Simulation summary

1. PbBAsS4 (space group P21): r2SCAN+rVV10 average partial charge on lead by Bader partitioning 1.08 e, average partial charge on boron by Bader partitioning 1.77 e, average partial charge on arsenic by Bader partitioning 0.93 e, average partial charge on sulfur by Bader partitioning -0.95 e
2. Hf1 N1 (space group P6_3/mmc): r2SCAN density of states within about 0.4 eV of the Fermi energy 0.235 states/eV per atom
3. Sc3CrO6 (space group R-3), (11-23) surface: r2SCAN (remark: may be polar) surface energy γ 1.60 J/m²
4. orthorhombic Ba2ZnAs2(010)/rhombohedral KPrTe2(10-14) interface: r2SCAN+rVV10 ideal work of separation (W_sep) 0.73 J/m², shortest interatomic distance across the interface 3.34 angstrom, dipole-induced potential shift at the interface -1.22 eV
5. Cd1 Pb2 Se3 (space group P-3m1): HSE06 lowest ω_opt(Γ) (< 0 if imaginary) 38.48 1/cm
6. Ac1 At2 H1 (space group R3m): r2SCAN+rVV10 E_above_hull 0.0 meV atom⁻¹, density ρ 7.86 g/cm3, spin-orbit-corrected formation energy per atom -1.240 eV atom⁻¹
7. Si-I, Al-Na pair (Al_{Si}–Na_{i}): HSE06 (remark: shallow levels aren't counted) charge state stable across the entire band gap 0 e
8. Ti33.33O66.67 glass, Mn-on-Ti substitution: HSE06 (remark: this method missed its lab check; a learned potential made the glass; only 2 of 6 sites gave a value) σ[ε_vert(0→+1) − E_VBM] over sites 0.35 eV, σ[ε_vert(-1→-2) − E_VBM] over sites 0.18 eV
9. F8 Hf1 Sn2 (space group C2/m): HSE06 calculated minimum direct band gap 5.39 eV
10. As2 Cs2 Li1 Lu1 (space group Ibam): r2SCAN+rVV10 shifted to the HSE06 gap calculated absorption onset relative to the band gap 0.56 eV, photon energy hν at the 10 per micron onset of direct absorption 2.84 eV, absorption coefficient at 589 nm from direct transitions 0.00 per μm, ideal solar cell efficiency η (thickness L = 0.5 μm, direct absorption) 12.7 %
11. SrY4Te5 (space group R-3m): PET-OMat-S (machine-learned potential) lowest ω_opt(Γ) (< 0 if imaginary) 45.13 1/cm
12. La1 Mg2 O6 Ta1 (space group R-3): HSE06 calculated Eg (direct) 5.973 eV